First-principles data

PdV2O6 (C2/c) by HSE06 + spin-orbit coupling → 900 K thermoelectric power (TEP) without doping 324 uV/K